Task: estimate the DFT-r2SCAN result for Sr2Ir2Al (No. 71).
Answer: 450 nm reflectance 41 %, 550 nm reflectance 46 %, 633 nm reflectance 50 % and 650 nm reflectance 50 %

Q: What does DFT-r2SCAN give for Ba2CaAg6 (No. 191)?
A: The Ag–Ag nearest-neighbor distance is 2.74 angstrom, the Ca–Ag nearest-neighbor distance is 3.44 angstrom and the Ba–Ag nearest-neighbor distance is 3.48 angstrom.

Task: estimate the r²SCAN with HSE06 band edges result for F on O's site in SrBe3O4 (P-62c) (site 2d at 2/3 1/3 0.25, in the growth that favours it most).
Answer: formation energy for EF in the middle of the band gap -0.53 eV

Task: estimate the DFT-r2SCAN result for FrLuO2 (P63/mmc).
Answer: zz component of the Fr electric-field-gradient tensor in its principal axis system -55.9 ×10²¹ V/m², ηQ(Fr) 0.00, zz component of the Lu electric-field-gradient tensor in its principal axis system 24.3 ×10²¹ V/m², ηQ(Lu) 0.00, absolute value of eQV_zz/h at the lutetium nucleus 2052 MHz and position of the highest-frequency peak in the lutetium NQR spectrum 440 MHz

Q: What does r²SCAN+U give for the (010) facet of Ba4Mn3O10 (No. 64) (top layer BaO, then Mn, from the bulk band edges)?
A: The valence band maximum below the vacuum level is 3.87 eV.

Task: estimate the MS-PBEl result for Ag2Ta2Se5S (No. 8) (remark: doubtful: it includes the strain energy of another functional's geometry).
Answer: enthalpy of formation -0.47 eV atom⁻¹

Q: What does DFT-r2SCAN give for Ba2GdTaO6 (Fm-3m)?
A: The enthalpy of formation is -3.42 eV atom⁻¹.

Q: What does SCAN give for Ti3NbW2Al2 (No. 107) (remark: doubtful: it includes the strain energy of another functional's geometry)?
A: The formation energy referenced to the P4/mmm phases of Ti2WAl and Nb2WAl is -18.21 meV/atom.

Task: estimate the PET-OMAD-S+D3(BJ) (machine-learned potential) result for ZrSn2S2Se4 (No. 12) (2 GPa).
Answer: frequency of the lowest Γ-point optical mode (negative values denote imaginary frequencies) 51.74 cm-1

Q: What does DFT-r2SCAN give for the (110) facet of Sr2CaSn5 (No. 63) (top layer Sn, then Sn and 2 Sr)?
A: The E_surf is 0.51 J/m^2.

Q: What does DFT-r2SCAN give for Na3SbO(PO4)2 (No. 19)?
A: The a-axis hole effective mass is 43 mₑ.

Q: What does DFT-HSE06 give for ordered TiGe0.5Si0.5 (No. 38)?
A: The calculated band gap Eg is 0.00 eV.